{"compound": "SrMg₂Ni₉", "space_group": "P4/mbm", "method": "r2SCAN meta-GGA", "volume of the unit cell (24 atoms) [Å³]": 323.5, "volume per atom [Å³]": 13.48}
{"compound": "LuSnO2", "space_group": "C2/m", "method": "HSE06 hybrid DFT", "unit-cell volume [Å³]": 133.4, "number of atoms in the cell": 8}
{"compound": "α-FeP4", "space_group": "P21/c", "method": "HSE06 hybrid DFT", "unit cell volume [Å³]": 427.8, "number of atoms in the cell": 30, "volume per atom [Å³]": 14.26}
{"compound": "orthorhombic I", "space_group": "Cmce", "method": "rev-vdW-DF2", "cell volume V (8 atoms) [Å³]": 328.6}
{"compound": "Fe3PdN", "space_group": "Pm-3m", "method": "r2SCAN meta-GGA", "volume of the conventional unit cell (Z = 1) [Å³]": 56.90}
{"compound": "MoTi₂C", "space_group": "Cmcm", "method": "r2SCAN meta-GGA", "unit cell volume [Å³]": 210.6, "number of formula units Z": 4, "volume per atom [Å³]": 13.16}
{"compound": "Hg₂Zn₃S₅", "space_group": "R3m", "method": "HSE06 hybrid DFT", "volume of the unit cell (hexagonal axes) [Å³]": 667.5, "number of formula units Z": 3}
{"compound": "YAu₂Te₃", "space_group": "C2/m", "method": "r²SCAN+rVV10", "cell volume [Å³]": 685.2, "number of formula units Z": 4}
{"compound": "GaSc3N4", "space_group": "Pmmm", "method": "DFT-LDA", "cell volume V (8 atoms) [Å³]": 84.00, "volume per atom [Å³]": 10.50}
{"compound": "Ni₆GaAs", "space_group": "P4/mmm", "method": "rev-vdW-DF2", "unit-cell volume (8 atoms) [Å³]": 90.40}
{"compound": "GeS₂", "space_group": "I4/mcm", "method": "DFT (PBEsol)", "conventional cell volume [Å³]": 222.6, "number of atoms in the cell": 12, "volume per atom [Å³]": 18.55}
{"compound": "CdGeS2", "space_group": "P4/mmm", "method": "GAM", "cell volume (4 atoms) [Å³]": 87.35}
{"compound": "Ba₃GeS₅", "space_group": "Pnma", "method": "optB88-vdW", "unit-cell volume [Å³]": 996.5, "number of atoms in the cell": 36}
{"compound": "YScGaN₃", "space_group": "Imm2", "method": "PET-OMat-S+D3(BJ) (machine-learned potential)", "conventional cell volume [Å³]": 142.5, "number of atoms in the cell": 12, "volume per atom [Å³]": 11.87}
{"compound": "HfSe₂", "space_group": "R-3m", "method": "r²SCAN+rVV10", "unit cell volume (hexagonal axes) [Å³]": 232.6, "number of formula units Z": 3}
{"compound": "ordered Cs₀.₅Rb₀.₅GeCl₃", "space_group": "Pm", "method": "r2SCAN meta-GGA", "volume of the conventional unit cell (10 atoms) [Å³]": 327.3}
{"compound": "RbTl₂F₇", "space_group": "Cmmm", "method": "r2SCAN meta-GGA", "conventional cell volume (20 atoms) [Å³]": 337.2}
{"compound": "TaWSe3Te", "space_group": "P3m1", "method": "r²SCAN+D3(BJ)", "volume of the unit cell [Å³]": 135.1, "number of formula units Z": 1}
{"compound": "Sc₂AuSe", "space_group": "Cmcm", "method": "r2SCAN meta-GGA", "volume of the conventional unit cell [Å³]": 327.4, "number of formula units Z": 4}
{"compound": "Heusler TiCu₂Al", "method": "MACE-MPA-0 (machine-learned potential)", "volume of the unit cell (16 atoms) [Å³]": 219.8}
{"compound": "Pb₆S₅Te", "space_group": "C2/m", "method": "B1WC", "unit cell volume [Å³]": 643.3, "number of atoms in the cell": 24}
{"compound": "CsBiNb2O7", "space_group": "Amm2", "method": "r2SCAN meta-GGA", "unit cell volume [Å³]": 351.8, "number of formula units Z": 2}
{"compound": "AgCuIn₂Bi₂", "space_group": "F222", "method": "r2SCAN meta-GGA", "cell volume [Å³]": 567.2, "number of formula units Z": 4}
{"compound": "WO₂Cl₂", "space_group": "Pmc2₁", "method": "rev-vdW-DF2", "unit cell volume [Å³]": 237.3, "number of formula units Z": 2, "volume per atom [Å³]": 23.73}
{"compound": "WMoSSe₃", "space_group": "P3m1", "method": "PBE+D3(BJ)", "unit cell volume [Å³]": 114.7, "number of formula units Z": 1}
{"compound": "Sn4MgS5", "space_group": "R-3m", "method": "HSE06 hybrid DFT", "unit cell volume (hexagonal axes) [Å³]": 697.8, "number of formula units Z": 3}
{"compound": "Hf₂SnS₄TeSe", "space_group": "Cm", "method": "r²SCAN+D3(BJ)-ATM+SOC", "unit cell volume [Å³]": 464.0, "number of atoms in the cell": 18}
{"compound": "Zr₄CoGa", "space_group": "P4/mcc", "method": "DFT (PBEsol)", "unit cell volume [Å³]": 225.5, "number of atoms in the cell": 12}
{"compound": "Cu₂Si₂As₃P", "space_group": "C2", "method": "r2SCAN meta-GGA", "conventional cell volume [Å³]": 313.6, "number of formula units Z": 2}
{"compound": "Ca₇Fe₂O₉", "space_group": "Cm", "method": "r²SCAN+U", "cell volume V (Z = 2) [Å³]": 464.4}
{"compound": "BaCaSi4", "space_group": "C2221", "method": "DFT (PBEsol)", "volume of the unit cell [Å³]": 547.9, "number of atoms in the cell": 24, "volume per atom [Å³]": 22.83}
{"compound": "Mg₁₅BeSnSi₁₅As₂₄P₈", "space_group": "P1", "method": "r²SCANh", "volume of the unit cell (Z = 1) [Å³]": 1445}